First-principles data

Q: What does DFT-r2SCAN give for Cu3AsS3 in C2/c?
A: The normalized first moment of the occupied S 3p projected density of states about the VBM is -4.42 eV.

Task: estimate the DFT-HSE06 result for La₂CoGaO₆ in R3̄, rhombohedral.
Answer: electronic contribution to the dielectric constant 5.05, refractive index (RI) 2.25, optical anisotropy Δn 0.039, sub-bandgap reflectance 0.147 and clamped-ion polarisability 15.6 Å³ per formula unit

Task: estimate the GFN1-xTB (tight binding) result for Ag₃CuBr₈ in R3̄m, rhombohedral (under 1 GPa).
Answer: V/N 25.1 Å³ per atom

Q: What does DFT-r2SCAN give for Cu₃Si in P6₃/mmc, hexagonal?
A: The Fermi-level DOS projected onto Cu 3d orbitals (per eV per Cu atom) is 0.096 and the Fermi-level DOS projected onto Si 3p orbitals (per eV per Si atom) is 0.42.

Task: estimate the DFT-PBEsol result for AgFeSnSe4 in Imma (remark: without LO-TO splitting).
Answer: highest phonon wavenumber at q = 0 (without LO–TO splitting) 256 1/cm

Task: estimate the DFT-r2SCAN result for CsAuO₂ in Cmcm, orthorhombic.
Answer: D_calc 6.088 g/cm3, ⟨d_NN⟩ 2.249 Å, cell length a 5.175 Å, lattice parameter b 12.60 Å, length of lattice vector c 6.054 Å and mean bond length at the Cs site for 6-fold coordination 3.115 Å

Task: estimate the DFT-PBEsol result for Sc₃GeTe₂ in Immm, orthorhombic.
Answer: DOS near E_F (about ±0.2 eV) 0.396 states/eV per atom, Voigt–Reuss–Hill shear modulus 43.43 GPa, Young's modulus E in the Hill approximation 108.6 GPa, Poisson's ratio (Voigt–Reuss–Hill average) 0.251, longitudinal wave velocity of the polycrystalline aggregate 4.852 km s⁻¹ and polycrystalline transverse sound velocity 2.800 km s⁻¹

Task: estimate the r2SCAN shifted to the HSE06 gap result for Tl₃Mg₂PaS₆ in C2/m, monoclinic.
Answer: theoretical onset energy in excess of the band gap E_g 0.79 eV, absorption threshold for vertical transitions at α = 10 μm⁻¹ 3.23 eV, direct contribution to the absorption coefficient at 589 nm 0.00 per μm and limiting efficiency of a 0.5-micrometre-thick solar cell based on the direct absorption spectrum 4.9 %